Computed values

1. CaCo2Sn2 in I4/mmm, No. 139: PBEsol+DMFT electronic specific-heat coefficient γ 9.135 mJ/(mol K²)
2. ScNi3B2 in P6/mmm, No. 191: PBEsol+DMFT electronic specific-heat coefficient γ 11.472 mJ/(mol K²)